* Sc2Te3 (Fddd), Sc-site Hf, Wyckoff site 16g, x = 0.12, y = 0.12, z = 0.04: r2SCAN+rVV10 with HSE06 band edges E(0/+) - E_VBM 0.59 eV, E_CBM - E(0/+) 0.01 eV
* tetragonal MgF2(100)/fcc Ag(100) stack: r2SCAN+rVV10 (remark: an idealized interface; this method failed its lab check) inverse interface capacitance 1/Ci (ions frozen) 4.4 m²/F, added EOT (electronic response only) 1.5 angstrom
* Ni12Pt2Ge7 (P-6): DFT-r2SCAN Ni-3d N(EF) per eV per Ni atom 0.38, Pt-5d N(EF) per eV per Pt atom 0.25, Ge-4s N(EF) per eV per Ge atom 0.062, Ge-4p N(EF) per eV per Ge atom 0.20
* CuGa2GeO6 (P1): DFT-r2SCAN stiffness coefficient c11 377 GPa, stiffness coefficient c12 182 GPa, stiffness coefficient c13 133 GPa, stiffness coefficient c22 320 GPa, stiffness coefficient c23 114 GPa, stiffness coefficient c33 335 GPa
* CaIn2O4 (Pnma), n-type carriers: r2SCAN with spin–orbit coupling maximum power factor divided by relaxation time at 300 K 2.2 ×10¹⁰ W/(m K² s), maximum power factor divided by relaxation time at 600 K 6.1 ×10¹⁰ W/(m K² s), maximum power factor divided by relaxation time at 900 K 11 ×10¹⁰ W/(m K² s)
* Zr2V3Co (R-3m): DFT-r2SCAN density of states at the Fermi energy 0.60 per eV per atom
* NbSb (Cmcm): DFT-r2SCAN CIELAB lightness L* 77, CIELAB a* 1, b* 4, chroma in the CIE L*a*b* colour space 4
* Zr3In3Al2 (P-62m): DFT-r2SCAN ΔEf -0.40 eV/atom